Computed values

At the DFT (r2SCAN) level, LiTlBi2O6 (R3, #146) shows an electrons per atom (filled shells, Tl 6s) of 0.8, a band centre from the valence band top (filled shells, Tl 6s) of -6.12 eV, an electrons per atom (filled shells, Tl 6p) of 0.7, a band centre from the valence band top (filled shells, Tl 6p) of -3.66 eV, an electrons per atom (filled shells, Bi 6s) of 1.4 and a band centre from the valence band top (filled shells, Bi 6s) of -8.79 eV.
According to r²SCAN+rVV10 with HSE06 band edges, a film of zinc metavanadate (10-1) on indium nitride (10-10) has a valence offset (film less substrate) of -1.63 eV and a conduction offset (film less substrate) of 1.27 eV.
According to Stillinger-Weber (force field), Cd5SSeTe3 (R3m) (remark: without LO-TO splitting) has a highest zone-center phonon of 338 cm-1.
At the r²SCAN+rVV10 level, Rb2AgU3Se8 (Cm, #8) shows a states at the Fermi level per eV per atom of its element (Ag 4d) of 0.004, a states at the Fermi level per eV per atom of its element (U 6d) of 0.057, a states at the Fermi level per eV per atom of its element (U 5f) of 0.53 and a states at the Fermi level per eV per atom of its element (Se 4p) of 0.025.
According to DFT-PBEsol, PtSnSb (Pmn21, #31) has a longitudinal speed of sound in a polycrystal of 3.794 km/s, a transverse speed of sound in a polycrystal of 1.818 km/s and an elastic Debye temperature of 213.6 K.
According to DFT (r2SCAN), SrCa2SbN (P4/mmm, #123) has a rms displacement along one axis at 0 K (Sr) of 0.042 Å, a rms displacement along one axis at 0 K (Ca) of 0.055 Å, a rms displacement along one axis at 0 K (Sb) of 0.041 Å and a rms displacement along one axis at 0 K (N) of 0.060 Å.
At the DFT (r2SCAN) level, HfZr5C5 (C2/m, #12) shows a states at the Fermi level of 0.32 per eV per atom.
At the r²SCAN+U level, CeTa3O9 (C2/m, #12) shows a sizes of spin moments (with spin-orbit coupling, Ce) of 0.93 μB.
At the r²SCAN+rVV10 level, C2H9N9O (P-1, #2) shows a mean Bader basin volume (C) of 4.4 Å³, a mean Bader basin volume (H) of 2.8 Å³, a mean Bader basin volume (O) of 15.5 Å³ and a mean Bader basin volume (N) of 13.3 Å³.
According to DFT (r2SCAN), SrPd7 (Fm-3m, #225) has a density of 10.51 g/cm³, a mean distance to the nearest neighbour of 2.854 Å, a lattice constant a of 8.072 Å and a mean distance from the Sr site to its 12 nearest neighbours of 2.854 Å.
According to HISS+SOC, Sb6S4Te5 (C2/m) has a computed smallest direct gap of 0.746 eV.
At the DFT (r2SCAN) level, NbFeCo2 (P4/mmm, #123) shows an elastic constant (C11) of 317 GPa, an elastic constant (C12) of 106 GPa, an elastic constant (C13) of 135 GPa, an elastic constant (C33) of 299 GPa, an elastic constant (C44) of 113 GPa and an elastic constant (C66) of 70.1 GPa.
According to DFT (r2SCAN), CaCuF4 (Pnc2) has a magnetisation of 0.16 T.
According to DFT (r2SCAN), YPdPtIn (P-6m2, #187) has an elastic constant (C11) of 181 GPa, an elastic constant (C12) of 111 GPa, an elastic constant (C13) of 88.0 GPa, an elastic constant (C33) of 163 GPa and an elastic constant (C44) of 38.1 GPa.
According to G0W0@r²SCAN, CaPt3Ge (P4mm) has a lifetime of electrons at 2 eV by G0W0 of 9.0 fs, an inelastic mean free path of electrons at 2 eV by G0W0 of 5.5 nm, an inelastic mean free path of electrons at 5 eV by G0W0 of 1.2 nm, a lifetime of holes at 2 eV by G0W0 of 11.6 fs and an inelastic mean free path of holes at 2 eV by G0W0 of 2.0 nm.
At the DFT (r2SCAN) level, AsPO5 (C2/c, #15) (remark: without LO-TO splitting) shows a highest zone-center phonon of 1116 cm-1.